Cr2S3 (space group P-31c) was studied in r2SCAN, where its net magnetic moment μ equals 0.3 Bohr magnetons per atom.
Within r2SCAN, Ba7Mn6O19 (space group C2/m) is found to have a net magnetic moment μ of 0.0 Bohr magnetons per atom.
Within r²SCAN+U+rVV10, K6VBr8 (potassium vanadium bromide) (space group Fm-3m) is found to have a net magnetic moment μ of 0.2 Bohr magnetons per atom.
Na2In3Ge3 (sodium indium germanide) (space group P63cm) was studied in r2SCAN, where its net magnetic moment μ equals 0.0 Bohr magnetons per atom.